Computed values

IrGe2 (I4/mcm, No. 140) by r2SCAN → unscreened plasma energy of the conduction electrons 5.69 eV, lowest principal unscreened plasma frequency 4.83 eV, first (lowest) plasmon energy 19.60 eV, solar absorptance α_s (opaque) 43 %, visible light transmittance of a 10 nm film 26 %, width of the hyperbolic frequency range 0.00 eV